First-principles data

Formula  Space group  Method  Remark  Bulk over shear modulus  Longitudinal sound speed [km/s]  Transverse sound speed [km/s]  Mean sound speed [km/s]  Debye temperature [K]  Minimum lattice thermal conductivity [W/(m K)]
Mn3CrO6  P1  r²SCAN+U  -  2.31  7.67  4.02  4.50  618  1.9
Zn4TeSe2S  I-42m  r2SCAN meta-GGA  -  2.11  4.47  2.41  2.69  281  0.63
RbBiF6 (rubidium hexafluorobismuthate)  R-3  r2SCAN meta-GGA  -  1.73  2.45  1.40  1.56  181  0.45
ErBi2O4Cl  P4/mmm  r2SCAN meta-GGA  -  1.86  3.98  2.23  2.48  290  0.72
Y3MgRh8  R3m  r2SCAN meta-GGA  metallic, and in good metals electrons carry most of the heat  2.50  5.33  2.72  3.05  351  0.90
C22H24N2O6  P-1  r²SCAN+rVV10  -  2.35  3.97  2.07  2.31  343  1.1
Sr2ZnZrS5  Cmc2_1  r2SCAN meta-GGA  -  1.73  4.83  2.76  3.06  321  0.71
BiSc3S6  P2_1/m  r2SCAN meta-GGA  -  2.08  5.36  2.90  3.24  350  0.82
Na2Au  I4/mcm  r2SCAN meta-GGA  metallic, and in good metals electrons carry most of the heat  2.21  2.82  1.50  1.67  170  0.38
Pd2ZnAl8  C2/m  r2SCAN meta-GGA  metallic, and in good metals electrons carry most of the heat  1.89  6.29  3.50  3.90  463  1.2
Y2CoIrAl4  Amm2  r2SCAN meta-GGA  metallic, and in good metals electrons carry most of the heat  1.95  5.26  2.90  3.24  365  0.88
Nd2(XeF2)5(AsF6)6  C2/m  r²SCAN+rVV10  -  2.70  2.58  1.29  1.44  169  0.45
Zr6RhSb2  P-62m  r2SCAN meta-GGA  metallic, and in good metals electrons carry most of the heat  1.83  5.31  2.99  3.32  354  0.81
PtAuGa2  Pmc21  r2SCAN meta-GGA  metallic, and in good metals electrons carry most of the heat  2.86  3.75  1.83  2.06  240  0.63
Na(ClO2)F2  Cmcm  r2SCAN meta-GGA  -  2.53  3.95  2.01  2.25  271  0.73
C16H11CdIN2O  P-1  r²SCAN+rVV10  -  1.97  2.77  1.52  1.70  224  0.64
Ba2AgSn3  Fmmm  r2SCAN meta-GGA  metallic, and in good metals electrons carry most of the heat  1.56  3.48  2.05  2.27  209  0.40
SrY2In2  P4/mbm  r2SCAN meta-GGA  metallic, and in good metals electrons carry most of the heat  1.68  3.97  2.29  2.54  241  0.48
Ti4Zn2CN  P-3m1  r2SCAN meta-GGA  metallic, and in good metals electrons carry most of the heat  1.60  6.95  4.06  4.50  565  1.5
EuPdIn  Pnma  r2SCAN meta-GGA  metallic, and in good metals electrons carry most of the heat  2.84  3.35  1.64  1.84  191  0.45
MgHfIrAl  F-43m  r2SCAN meta-GGA  -  2.18  4.85  2.59  2.89  340  0.87
CoRhZnGa  F-43m  r2SCAN meta-GGA  metallic, and in good metals electrons carry most of the heat  2.13  5.36  2.88  3.21  409  1.1
TiNbIn  P6_3/mmc  r2SCAN meta-GGA  metallic, and in good metals electrons carry most of the heat  2.09  5.42  2.93  3.27  369  0.90
PdAu2Ga6  Immm  r2SCAN meta-GGA  metallic, and in good metals electrons carry most of the heat  4.35  3.45  1.45  1.64  185  0.51